Computed values

- Pt4InSn [Pmc21]: r²SCAN unit cell volume 203.0 Å³, number of formula units Z 2
- Pd3Mo2Cl12 [P2/m, monoclinic]: r²SCAN+U+rVV10 unit cell volume 373.8 Å³, number of formula units Z 1
- R8 Si [R-3, rhombohedral]: LDA unit cell volume (hexagonal axes) 418.3 Å³, number of atoms in the cell 24
- NaGaSeTe [R3m]: r²SCAN+D3(BJ) (remark: doubtful) unit cell volume (hexagonal axes) 364.3 Å³, number of formula units Z 3